CdHfF6 in Fm-3m was studied in HSE06 hybrid DFT, where its unit-cell volume equals 608.0 Å³ and its number of formula units Z equals 4. Within r2SCAN meta-GGA, eakerite (Ca₂Al₂SnSi₆O₁₈(OH)₂·2H₂O) is found to have a unit-cell volume of 894.7 Å³ and a number of formula units Z of 2.